According to r2SCAN meta-GGA, MnTbB4 (Pbam, No. 55) has an E_above_hull of 0.0 meV/atom, a density of states at the Fermi level of 0.25 per eV per atom, a γ_band of 3.60 mJ/(mol K²), a D_calc of 7.28 g/cm^3 and a total magnetization excluding 4f moments of 0.00 μB per formula unit.
At the r2SCAN meta-GGA level, LuGa2 (Imma) shows an E_above_hull of 0.0 meV/atom, a cohesive energy Ec of 3.97 eV atom⁻¹, a density of states at the Fermi level of 0.43 per eV per atom, a γ_band of 3.03 mJ/(mol K²) and a D_calc of 9.18 g/cm^3.
According to r2SCAN meta-GGA, Hg3Na4FrF12 (Im-3, No. 204) has an E_above_hull of 23 meV/atom, a density of states at the Fermi level of 0.76 per eV per atom, a γ_band of 35.8 mJ/(mol K²), a D_calc of 6.29 g/cm^3 and a formation energy with SOC of -2.218 eV atom⁻¹.
At the r2SCAN meta-GGA level, delta-plutonium (Pu) (Fm-3m, No. 225) shows an E_above_hull of 25 meV/atom, a cohesive energy Ec of 3.24 eV atom⁻¹, a density of states at the Fermi level of 2.32 per eV per atom, a γ_band of 5.46 mJ/(mol K²), a D_calc of 17.02 g/cm^3 and a formation energy with SOC of -0.003 eV atom⁻¹. Measurements on it find a Sommerfeld coefficient of 53 mJ/(mol K²) (δ, extrapolated to pure Pu from Al-stabilized delta alloys) and a density of 16 g/cm³ (delta, fcc, 298 K, high-temperature phase, value listed for 25 C, 1945 value). Measurements on Pu (P21/m) find a cohesive energy of 82 kcal/mol, or 3.56 eV per atom (enthalpy of vaporization at 298 K).
At the r²SCAN+U level, MnIO2 (R-3m, No. 166) shows an E_above_hull of 319 meV/atom, a density of states at the Fermi level of 0.27 per eV per atom, a γ_band of 2.52 mJ/(mol K²), a D_calc of 5.79 g/cm^3 and a formation energy with SOC of -1.060 eV atom⁻¹.
At the r2SCAN meta-GGA level, PtY8As3Se4 (R-3m, No. 166) shows an E_above_hull of 31 meV/atom, a cohesive energy Ec of 5.47 eV atom⁻¹, a density of states at the Fermi level of 0.51 per eV per atom, a γ_band of 19.4 mJ/(mol K²), a D_calc of 6.14 g/cm^3 and a formation energy with SOC of -1.885 eV atom⁻¹.
According to r2SCAN meta-GGA, RuNbTa4 (Cmmm, No. 65) has an E_above_hull of 0.0 meV/atom, a cohesive energy Ec of 7.66 eV atom⁻¹, a density of states at the Fermi level of 0.66 per eV per atom, a γ_band of 9.30 mJ/(mol K²), a D_calc of 14.89 g/cm^3 and a formation energy with SOC of -0.246 eV atom⁻¹.
At the r2SCAN meta-GGA level, Mg4Zn3Ga (R-3m) shows an E_above_hull of 75 meV/atom, a cohesive energy Ec of 1.84 eV atom⁻¹, a density of states at the Fermi level of 0.32 per eV per atom, a γ_band of 6.00 mJ/(mol K²) and a D_calc of 4.26 g/cm^3.
According to r2SCAN meta-GGA, Mn6BP (C2, No. 5) has an E_above_hull of 69 meV/atom, a cohesive energy Ec of 3.87 eV atom⁻¹, a density of states at the Fermi level of 0.54 per eV per atom, a γ_band of 10.24 mJ/(mol K²) and a D_calc of 6.65 g/cm^3.
At the r2SCAN meta-GGA level, RuMo3V3 (P2_1/m, No. 11) shows an E_above_hull of 52 meV/atom, a cohesive energy Ec of 5.50 eV atom⁻¹, a density of states at the Fermi level of 0.53 per eV per atom, a γ_band of 8.75 mJ/(mol K²) and a D_calc of 9.01 g/cm^3.
At the r2SCAN meta-GGA level, CuYAsO (P4/nmm, No. 129) shows an E_above_hull of 23 meV/atom, a cohesive energy Ec of 5.33 eV atom⁻¹, a density of states at the Fermi level of 0.45 per eV per atom, a γ_band of 4.20 mJ/(mol K²) and a D_calc of 6.21 g/cm^3.
At the r2SCAN meta-GGA level, PdIrTi2 (Fm-3m, No. 225) shows an E_above_hull of 58 meV/atom, a cohesive energy Ec of 5.87 eV atom⁻¹, a density of states at the Fermi level of 0.88 per eV per atom, a γ_band of 8.28 mJ/(mol K²), a D_calc of 10.74 g/cm^3 and a formation energy with SOC of -0.719 eV atom⁻¹.